First-principles data

Calculations on Rb<sub>2</sub>TiSe<sub>3</sub> (Cmcm, orthorhombic) with r2SCAN+rVV10 yield a density of 4.01 g/cm³ and a cohesive energy of 3.91 eV/atom. With DFT-r2SCAN, we obtain for Bi<sub>2</sub>Hg<sub>3</sub>Se<sub>2</sub>Cl<sub>8</sub> (C2/m, monoclinic) a net moment of 0.0 μB/atom. With DFT-PBEsol, we obtain for ordered Cs<sub>0.5</sub>Na<sub>0.5</sub>I (P4/mmm, tetragonal) a shear modulus (Hill average) of 5.30 GPa, a Young's modulus (Hill average) of 13.86 GPa, a highest zone-centre vibration of the computed cell of 99.68 cm⁻¹, a Poisson's ratio (Hill average) of 0.308, a longitudinal speed of sound in a polycrystal of 2.300 km/s and a transverse speed of sound in a polycrystal of 1.211 km/s. Calculations on AuCu3-type YIn<sub>3</sub> (Pm-3m, cubic) (at 2 GPa) with DFT-PBEsol yield an electron-phonon coupling constant λ of 0.425 and an electrons' mean free path at 300 K of 10.44 nm. With DFT-r2SCAN, we obtain for UAl3C3 (P63/mmc) (remark: the magnetic order is undecided) a largest atomic moment of 1.94 μB, a magnetisation of 0.00 T, a size of the spin polarisation at Fermi level of 0.0 % and a lead of parallel spins over the best other order of -1 meV per magnetic atom. Calculations on CaHF (Pnma) with the Bethe-Salpeter equation (on r2SCAN's bands) yield a binding energy of the lowest singlet exciton by the Bethe-Salpeter equation of 1.265 eV, a height of the first bright exciton above the lowest singlet of 25 meV, a separation of the lowest singlet from the first that isn't dark of 25 meV, a total oscillator strength of the first bright exciton of 4.23 per nm³ and a height of the lowest singlet exciton above the lowest triplet of 483.4 meV. Calculations on BaMg<sub>4</sub>Hg<sub>5</sub> (P4/mmm, tetragonal) with r2SCAN+rVV10 yield a width of the hyperbolic range of photon energy of 0.00 eV, a chroma C* of 9, a lightness L* of 92, a redness a* of 0.00, a yellowness b* of 9 and a least plasma energy over polarisations of 4.03 eV. Calculations on Y<sub>2</sub>SeS<sub>2</sub> (Immm, orthorhombic) with DFT-r2SCAN yield a density of 3.85 g/cm³, an energy above competing phases of -1 meV/atom and a cohesive energy of 5.67 eV/atom. Calculations on LiVO(PO4) (Cmme) with DFT-r2SCAN yield a net moment of 0.0 μB/atom. Calculations on Mg<sub>2</sub>ZnF<sub>6</sub> (P321, trigonal) with DFT-r2SCAN yield a shear modulus of 48 GPa. Calculations on NaV<sub>2</sub>Se<sub>2</sub>F (I4mm, tetragonal) with DFT-r2SCAN yield an energy of formation of -1.5 eV/atom. With HSE06@PBE, we obtain for a two-dimensional (2D) nanosheet of ordered Sn<sub>0.5</sub>Ge<sub>0.5</sub>S (P2<sub>1</sub>/m, monoclinic) (2 layers) a calculated band gap of 1.2 eV. With GW (G₀W₀@PBEsol), we obtain for wurtzite AlN (P6<sub>3</sub>mc, hexagonal) a calculated band gap of 5.8 eV. Experiment gives it a band gap of 6.02 eV. Calculations on Ca2ThP2Br2 (R-3m) with a calculation of masses (PBEsol's bands fitted to HSE06's, without spin-orbit coupling) yield a complexity factor of the electrons in HSE06 of 7.5, a density-of-states mass of the electrons in HSE06 of 2.51 mₑ, an electron mass in HSE06, in the lightest direction of 0.45 mₑ, an electron mass in HSE06, in the heaviest direction of 13.36 mₑ, a least vertical distance from the electrons' band to the next, near its edge, in HSE06 of 1.66 eV and an assured complexity factor of the electrons in HSE06 of 7.5. With VASP (PBEsol), we obtain for GaAs with 50% GaP, doped with 10^17.45 cm⁻³ Zn, grown at 550 °C with anion share 0.45 and 10^−1 bar of hydrogen, annealed at 550 °C (remark: an upper limit) a log10 of the compensating charge per cm³ of 12. Calculations on NaTaO<sub>2</sub> (R3m, rhombohedral) with DFT-r2SCAN yield an energy of formation of -2.4 eV/atom. With r2SCAN linear response, Monte Carlo, we obtain for CoF<sub>3</sub> (P4/mbm, tetragonal) a Néel temperature by linear response of 559 K. In experiments on CoF3 (rhombohedral), the Néel temperature is 460 K (G-type). Calculations on WRuSi (F-43m, cubic) with DFT-r2SCAN yield a volume of 16 Å³/atom. With DFT-PBEsol, we obtain for HfRh<sub>2</sub>Cd (Fm-3m, cubic) (wavelength: 633, thickness: 10) a yellowness b* of -6, a chroma C* of 7, a share of sunlight that a flat surface absorbs of 44 %, a transmittance of daylight through a film 10 nm thick of 34 %, a width of the hyperbolic range of photon energy of 0.00 eV and a contrast of the reflectance between polarisations at 633 nm of 0 points. Calculations on YTiTaO<sub>6</sub> (P312, trigonal) with PET-OMAD, quasi-harmonic to first order (on a structure that the potential relaxed and DFT didn't) yield a mean linear thermal expansion at 300 K by a learned potential of 6.7 10⁻⁶/K, a mean linear thermal expansion from 300 to 1000 K by a learned potential of 7.9 10⁻⁶/K, a thermal expansion along a at 300 K by a learned potential of 5.8 10⁻⁶/K, a thermal expansion along b at 300 K by a learned potential of 5.8 10⁻⁶/K and a thermal expansion along c at 300 K by a learned potential of 8.4 10⁻⁶/K. With SCAN, we obtain for KO<sub>3</sub>Br (R3m, rhombohedral) a hole mass (harmonic mean over directions) of 1.608 m_e. Calculations on CeZnPO (R-3m, rhombohedral) with r2SCAN+rVV10 yield a density of 5.91 g/cm³, an energy above competing phases of -77 meV/atom and a cohesive energy of 5.16 eV/atom. Calculations on Li<sub>7</sub>Zn<sub>6</sub>Pb<sub>3</sub> (P-43m, cubic) with DFT-r2SCAN yield a density of 6.51 g/cm³, an energy above competing phases of 63 meV/atom, a cohesive energy of 1.97 eV/atom and a states at Fermi level of 0.19 per eV per atom. Calculations on the (001) surface of Ni (Fm-3m) (6.9 Å film) with DFT-PBEsol yield a net moment of 0.7 μB/atom.